DFT results

As$_4$MgMn$_6$ (space group P$\bar{6}$m2, no. 187); r2SCAN; free-carrier plasma frequency 2.32 eV; r.m.s. Fermi speed 2.59 ×10⁵ m/s; λ × ρ$_0$ 25.7 ×10⁻¹⁶ Ω m²; ω$_p$,min 1.60 eV; max. plasma freq. 3.32 eV; resistivity–mean free path product along the best axis 12.9 ×10⁻¹⁶ Ω m²
Ca$_4$InSn$_3$ (space group Pmm2, no. 25); r2SCAN; free-carrier plasma frequency 2.34 eV; r.m.s. Fermi speed 5.30 ×10⁵ m/s; λ × ρ$_0$ 50.5 ×10⁻¹⁶ Ω m²; ω$_p$,min 0.90 eV; max. plasma freq. 3.49 eV; resistivity–mean free path product along the best axis 24.5 ×10⁻¹⁶ Ω m²
As$_2$S$_3$SnY$_6$ (space group C2/m, no. 12); r2SCAN; free-carrier plasma frequency 3.81 eV; r.m.s. Fermi speed 6.56 ×10⁵ m/s; λ × ρ$_0$ 23.6 ×10⁻¹⁶ Ω m²; ω$_p$,min 3.74 eV; max. plasma freq. 3.93 eV; resistivity–mean free path product along the best axis 22.6 ×10⁻¹⁶ Ω m²
Zr4CoAg (space group No. 123); r2SCAN; free-carrier plasma frequency 3.18 eV; r.m.s. Fermi speed 3.93 ×10⁵ m/s; λ × ρ$_0$ 21.0 ×10⁻¹⁶ Ω m²; ω$_p$,min 1.90 eV; max. plasma freq. 3.65 eV; resistivity–mean free path product along the best axis 15.7 ×10⁻¹⁶ Ω m²
Ru$_5$V$_3$ (space group Cmmm, no. 65); r2SCAN; free-carrier plasma frequency 4.29 eV; r.m.s. Fermi speed 3.88 ×10⁵ m/s; λ × ρ$_0$ 11.3 ×10⁻¹⁶ Ω m²; ω$_p$,min 3.69 eV; max. plasma freq. 5.08 eV; resistivity–mean free path product along the best axis 7.94 ×10⁻¹⁶ Ω m²
BaMgRhSr (space group R3m, no. 160); r²SCAN+rVV10; free-carrier plasma frequency 2.70 eV; r.m.s. Fermi speed 3.95 ×10⁵ m/s; λ × ρ$_0$ 29.0 ×10⁻¹⁶ Ω m²; ω$_p$,min 2.69 eV; max. plasma freq. 2.73 eV; resistivity–mean free path product along the best axis 27.7 ×10⁻¹⁶ Ω m²
Rh3GeB (space group P4/mbm); r2SCAN; free-carrier plasma frequency 1.50 eV; r.m.s. Fermi speed 2.60 ×10⁵ m/s; λ × ρ$_0$ 60.4 ×10⁻¹⁶ Ω m²; ω$_p$,min 1.18 eV; max. plasma freq. 1.64 eV; resistivity–mean free path product along the best axis 51.7 ×10⁻¹⁶ Ω m²
Pd$_3$Se$_{12}$Ta$_4$ (space group C2/m, no. 12); r²SCAN+rVV10; free-carrier plasma frequency 1.88 eV; r.m.s. Fermi speed 2.93 ×10⁵ m/s; λ × ρ$_0$ 43.5 ×10⁻¹⁶ Ω m²; ω$_p$,min 0.50 eV; max. plasma freq. 2.79 eV; resistivity–mean free path product along the best axis 21.5 ×10⁻¹⁶ Ω m²
AlPd$_3$Y$_2$ (space group P6$_3$/mmc, no. 194); r2SCAN; free-carrier plasma frequency 3.56 eV; r.m.s. Fermi speed 3.81 ×10⁵ m/s; λ × ρ$_0$ 16.2 ×10⁻¹⁶ Ω m²; ω$_p$,min 2.98 eV; max. plasma freq. 4.49 eV; resistivity–mean free path product along the best axis 10.0 ×10⁻¹⁶ Ω m²
IrRhSr$_6$ (space group C2/m, no. 12); r²SCAN+rVV10; free-carrier plasma frequency 2.40 eV; r.m.s. Fermi speed 3.87 ×10⁵ m/s; λ × ρ$_0$ 35.3 ×10⁻¹⁶ Ω m²; ω$_p$,min 2.21 eV; max. plasma freq. 2.70 eV; resistivity–mean free path product along the best axis 29.2 ×10⁻¹⁶ Ω m²
In$_2$Ir$_3$Nb (space group P4/mmm, no. 123); r2SCAN; free-carrier plasma frequency 5.79 eV; r.m.s. Fermi speed 6.45 ×10⁵ m/s; λ × ρ$_0$ 10.2 ×10⁻¹⁶ Ω m²; ω$_p$,min 5.65 eV; max. plasma freq. 6.06 eV; resistivity–mean free path product along the best axis 9.83 ×10⁻¹⁶ Ω m²
AlCaLa$_2$ (space group P4/mmm, no. 123); r2SCAN; free-carrier plasma frequency 2.06 eV; r.m.s. Fermi speed 2.55 ×10⁵ m/s; λ × ρ$_0$ 33.2 ×10⁻¹⁶ Ω m²; ω$_p$,min 1.73 eV; max. plasma freq. 2.20 eV; resistivity–mean free path product along the best axis 30.1 ×10⁻¹⁶ Ω m²
AuGa$_3$La (space group I$\bar{4}$m2, no. 119); r2SCAN; free-carrier plasma frequency 4.58 eV; r.m.s. Fermi speed 7.70 ×10⁵ m/s; λ × ρ$_0$ 19.0 ×10⁻¹⁶ Ω m²; ω$_p$,min 3.77 eV; max. plasma freq. 4.94 eV; resistivity–mean free path product along the best axis 17.8 ×10⁻¹⁶ Ω m²
Fe$_3$Pd$_4$Pt (space group Pmma, no. 51); r2SCAN; free-carrier plasma frequency 4.53 eV; r.m.s. Fermi speed 5.14 ×10⁵ m/s; λ × ρ$_0$ 15.5 ×10⁻¹⁶ Ω m²; ω$_p$,min 4.13 eV; max. plasma freq. 4.77 eV; resistivity–mean free path product along the best axis 13.4 ×10⁻¹⁶ Ω m²
MnSn$_2$Te$_6$Tl$_3$ (space group C2/m, no. 12); r²SCAN+rVV10; free-carrier plasma frequency 2.79 eV; r.m.s. Fermi speed 4.29 ×10⁵ m/s; λ × ρ$_0$ 29.9 ×10⁻¹⁶ Ω m²; ω$_p$,min 2.60 eV; max. plasma freq. 3.03 eV; resistivity–mean free path product along the best axis 25.4 ×10⁻¹⁶ Ω m²
AlCuHf (space group P$\bar{6}$2m, no. 189); r2SCAN; free-carrier plasma frequency 2.16 eV; r.m.s. Fermi speed 3.18 ×10⁵ m/s; λ × ρ$_0$ 35.1 ×10⁻¹⁶ Ω m²; ω$_p$,min 2.12 eV; max. plasma freq. 2.24 eV; resistivity–mean free path product along the best axis 34.3 ×10⁻¹⁶ Ω m²
Al$_2$Ga$_5$Mg$_5$ (space group C2/m, no. 12); r2SCAN; free-carrier plasma frequency 6.32 eV; r.m.s. Fermi speed 9.19 ×10⁵ m/s; λ × ρ$_0$ 12.0 ×10⁻¹⁶ Ω m²; ω$_p$,min 6.04 eV; max. plasma freq. 6.53 eV; resistivity–mean free path product along the best axis 11.3 ×10⁻¹⁶ Ω m²
Ca2YMgO (space group P4/mmm); r2SCAN; free-carrier plasma frequency 2.75 eV; r.m.s. Fermi speed 4.26 ×10⁵ m/s; λ × ρ$_0$ 29.0 ×10⁻¹⁶ Ω m²; ω$_p$,min 2.18 eV; max. plasma freq. 3.63 eV; resistivity–mean free path product along the best axis 18.3 ×10⁻¹⁶ Ω m²
Ba$_2$GeZn$_2$ (space group C2/m, no. 12); r2SCAN; free-carrier plasma frequency 1.99 eV; r.m.s. Fermi speed 3.19 ×10⁵ m/s; λ × ρ$_0$ 43.2 ×10⁻¹⁶ Ω m²; ω$_p$,min 1.36 eV; max. plasma freq. 2.38 eV; resistivity–mean free path product along the best axis 32.6 ×10⁻¹⁶ Ω m²
CoIrLaSn$_2$ (space group P4/nmm, no. 129); r2SCAN; free-carrier plasma frequency 2.34 eV; r.m.s. Fermi speed 3.00 ×10⁵ m/s; λ × ρ$_0$ 28.8 ×10⁻¹⁶ Ω m²; ω$_p$,min 1.45 eV; max. plasma freq. 2.67 eV; resistivity–mean free path product along the best axis 22.5 ×10⁻¹⁶ Ω m²
Ga$_8$Pd (space group I4/mmm, no. 139); r2SCAN; free-carrier plasma frequency 9.03 eV; r.m.s. Fermi speed 12.1 ×10⁵ m/s; λ × ρ$_0$ 7.79 ×10⁻¹⁶ Ω m²; ω$_p$,min 8.63 eV; max. plasma freq. 9.78 eV; resistivity–mean free path product along the best axis 6.63 ×10⁻¹⁶ Ω m²
L21 SmAu2In; r2SCAN; free-carrier plasma frequency 6.12 eV; r.m.s. Fermi speed 9.19 ×10⁵ m/s; λ × ρ$_0$ 12.6 ×10⁻¹⁶ Ω m²
IrSiZr$_2$ (space group Amm2, no. 38); r2SCAN; free-carrier plasma frequency 3.85 eV; r.m.s. Fermi speed 3.92 ×10⁵ m/s; λ × ρ$_0$ 14.5 ×10⁻¹⁶ Ω m²; ω$_p$,min 3.36 eV; max. plasma freq. 4.27 eV; resistivity–mean free path product along the best axis 13.6 ×10⁻¹⁶ Ω m²
Pd8Sn2Sb (space group Immm); r2SCAN; free-carrier plasma frequency 4.43 eV; r.m.s. Fermi speed 5.73 ×10⁵ m/s; λ × ρ$_0$ 15.9 ×10⁻¹⁶ Ω m²; ω$_p$,min 3.95 eV; max. plasma freq. 4.70 eV; resistivity–mean free path product along the best axis 14.1 ×10⁻¹⁶ Ω m²